Calculated properties

PdNiRb2F6 [P6_3/mmc] was studied in r2SCAN+U, where its net magnetic moment equals 0.00 μB/formula unit.